SnZnTe2 (P3m1) by rVV10 => elastic stiffness c44 6.91 GPa, Poisson's ratio ν_H in the Hill approximation 0.307
Hf2N6ScZr3 (C2/m, monoclinic), (010) surface plane, 4.8 Å thick film by HSE06 (remark: doubtful: it includes the strain energy of another functional's geometry) => specific surface energy 3.25 J m⁻²
As2BaMg (Fmm2, orthorhombic), conduction-band electrons by HSE06+SOC => highest power factor normalised by the relaxation time at 600 K with a Seebeck coefficient of magnitude no less than 100 microvolts per K 25 ×10¹⁰ W/(m K² s), highest power factor normalised by the relaxation time at 900 K with a Seebeck coefficient of magnitude no less than 100 microvolts per K 44 ×10¹⁰ W/(m K² s)
IKO3 (R3, rhombohedral) by r2SCAN => m_n* parallel to the (001) plane 0.67 m_0, electron m* (∥ c) 0.66 m_0